{"formula": "Ag7Al3", "sg": "#25", "xc": "r2SCAN", "E_form [eV per atom]": 0.0}
{"formula": "C16H19BrO2S", "sg": "P-1", "xc": "r2SCAN+rVV10", "E_form [eV per atom]": -0.1}
{"formula": "CHf6N2", "sg": "#162", "case": "ISPIN = 1", "xc": "r2SCAN", "E_form [eV per atom]": -1.2}
{"formula": "La3Rh2CuIn3", "sg": "P-62m", "xc": "PET-OMAD-S (machine-learned potential)", "E_form [eV per atom]": -0.7}
{"formula": "InSeZr", "sg": "#129", "xc": "PET-OMat-S (machine-learned potential)", "E_form [eV per atom]": -0.7}
{"formula": "NaAgBiBr5", "sg": "C2/c", "xc": "r2SCAN+rVV10", "E_form [eV per atom]": -0.9}
{"formula": "Rb2LaBiTe3S", "sg": "Pm", "xc": "LDA", "E_form [eV per atom]": -1.1}
{"formula": "IrRh3Sn4", "sg": "#6", "xc": "r2SCAN", "E_form [eV per atom]": -0.4}
{"formula": "delta′-NNb", "sg": "#194", "xc": "HSE06", "E_form [eV per atom]": -1.3, "measured": "NNb (phase not stated): formation enthalpy = -59 kcal/mol (298 K)"}
{"formula": "AlNbO6Pt", "sg": "#2", "xc": "r2SCAN", "E_form [eV per atom]": -2.3}
{"formula": "MoNi", "sg": "#51", "xc": "WC", "remark": "doubtful: it includes the strain energy of another functional's geometry", "E_form [eV per atom]": 0.0}
{"formula": "Zr3AgZn2", "sg": "P4mm", "xc": "PBEsol+SOC", "remark": "doubtful: it includes the strain energy of another functional's geometry", "E_form [eV per atom]": -0.2}
{"formula": "Br4MgRb2", "sg": "#11", "xc": "r2SCAN+rVV10", "E_form [eV per atom]": -1.9}
{"formula": "Ba2AuIn", "sg": "P4/mmm", "xc": "r2SCAN", "E_form [eV per atom]": -0.6}
{"formula": "AgBaSi6", "sg": "#123", "xc": "r2SCAN", "E_form [eV per atom]": 0.1}
{"formula": "AgCdI3", "sg": "#12", "xc": "PBEsol", "E_form [eV per atom]": -0.6}
{"formula": "Au3In2Sn", "sg": "#71", "xc": "r2SCAN", "E_form [eV per atom]": -0.2}
{"formula": "Pt2Sn4Zn", "sg": "#166", "xc": "PBEsol", "E_form [eV per atom]": -0.4}
{"formula": "CaLi2Mg10N12Sr3Y2", "sg": "#12", "xc": "r2SCAN", "E_form [eV per atom]": -1.0}
{"formula": "Al3Y5", "sg": "#140", "xc": "r2SCAN", "E_form [eV per atom]": -0.4}
{"formula": "HfN6Si2Ta2", "sg": "#166", "xc": "r2SCAN", "E_form [eV per atom]": -1.3}
{"formula": "Fe2SiSn3", "sg": "#107", "xc": "AM05", "remark": "doubtful: it includes the strain energy of another functional's geometry", "E_form [eV per atom]": 0.0}
{"formula": "wolframite-type O4WZn", "xc": "r2SCAN+U+rVV10", "E_form [eV per atom]": -2.1, "measured": "formation enthalpy = -2.1262 eV/atom (monoclinic, 298 K)"}
{"formula": "Au2Al", "sg": "C2/m", "xc": "HSE06", "remark": "doubtful: it relaxed to a cell whose proportions differ from the given one's by over 8%", "E_form [eV per atom]": -0.3, "measured": "Au2Al (γ): formation enthalpy = -104.7 kJ/mol"}